Task: estimate the HSE06 hybrid DFT result for Zn2AgCu3Si2Se8 (C2).
Answer: average distance from the Se site to its 4 nearest neighbors 2.438 angstrom